Simulation summary

Compound  Symmetry  System  Theory  Remark  Lattice contribution to the thermal conductivity along a within one grain of size 100 nm [W/(m·K)]  Intragranular κ$_{lat}$ along the b axis (grain size 100 nm) [W/(m·K)]  Intragrain lattice thermal conductivity along c for a grain size of 100 nm [W/(m·K)]
strontium silver arsenide SrAgAs  P$\bar{6}$2m, #189  at 300 K  r2SCAN  metallic, and in good metals electrons carry most of the heat; the lattice part leaves out scattering by electrons, so may be too high  0.70  0.70  1.0
strontium iron aluminum oxide Sr$_{2}$FeAl$_{3}$O$_{8}$  P2$_{1}$, #4  at 300 K  r2SCAN+U  -  1.8  1.6  1.8
bismuth iron oxide BiFeO$_{4}$  I4$_{1}$md, #109  at 600 K  r2SCAN+U  -  3.8  3.8  4.1
BaPtO3  No. 186  temperature: 600 K  r2SCAN  -  1.0  1.0  11